Calculated properties

Crystal	Symmetry	Theory	Result
C1 Hf6 O1	P312, trigonal	DFT (PBEsol)	cell volume (Z = 1) 137.6 Å³; volume per atom 17.20 Å³
Al1 In2 N4 Y1	P1, triclinic	DFT-LDA	cell volume 228.3 Å³; number of atoms in the cell 16
MgNiTi4O10	Pmma	HSE06 hybrid DFT	cell volume (32 atoms) 359.7 Å³; volume per atom 11.24 Å³
NaH	Fm-3m	r2SCAN meta-GGA	cell volume (Z = 4) 110.2 Å³; volume per atom 13.78 Å³
Au2 Sc7 Te2	Imm2, orthorhombic	r2SCAN meta-GGA	cell volume 507.5 Å³; number of atoms in the cell 22
CeNF	R-3m	SevenNet-0 (machine-learned potential)	cell volume (hexagonal axes, Z = 6) 264.3 Å³; volume per atom 14.68 Å³
Hg1 La3	P6_3/mmc, hexagonal	PET-OMat-S (machine-learned potential)	cell volume 257.2 Å³; number of atoms in the cell 8
hafnium chloronitride (HfNCl)	R-3m, rhombohedral	r2SCAN meta-GGA	cell volume (hexagonal axes, Z = 6) 317.6 Å³; volume per atom 17.65 Å³
CsInBr3	Imm2	r2SCAN meta-GGA	cell volume (20 atoms) 899.5 Å³; volume per atom 44.97 Å³
Cu2 Se2 Si1 Te2 Zn1	Fmm2, orthorhombic	r2SCAN+rVV10	cell volume (Z = 4) 752.0 Å³
Ge3Sb2SeS2Te3	Cm	r2SCAN meta-GGA	cell volume (Z = 2) 630.6 Å³
Hf7AlC2N2	Pmm2	r2SCAN meta-GGA	cell volume (12 atoms) 182.8 Å³
Ga1 La1 O6 Sn1 Sr1	Pc, monoclinic	r2SCAN meta-GGA	cell volume (Z = 2) 251.0 Å³
LiInSb	P-3m1	HSE06 hybrid DFT	cell volume (Z = 2) 165.2 Å³
Ti6NbAl5	P2/m	DFT (PBEsol)	cell volume (Z = 1) 192.2 Å³; volume per atom 16.02 Å³
Fe3(PO4)(OH)6·3H2O	R3m, rhombohedral	HSE06+D3	cell volume (hexagonal axes) 751.7 Å³; number of atoms in the cell 87